{"compound": "PbGe2Br6", "space_group": "P-31m", "method": "r2SCAN+rVV10", "unit cell volume [Å³]": 284.2, "number of atoms in the cell": 9, "volume per atom [Å³]": 31.58}
{"compound": "KLiBeF4", "space_group": "R3", "method": "r2SCAN+rVV10", "conventional cell volume (hexagonal axes, 21 atoms) [Å³]": 286.9, "volume per atom [Å³]": 13.66}
{"compound": "Ba3FeWMoO9", "space_group": "No. 99", "method": "r2SCAN meta-GGA", "volume of the conventional unit cell (Z = 1) [Å³]": 202.2}
{"compound": "AgIO3", "space_group": "R3m", "method": "DFT (PBEsol)", "volume of the unit cell (hexagonal axes) [Å³]": 255.5, "number of formula units Z": 3}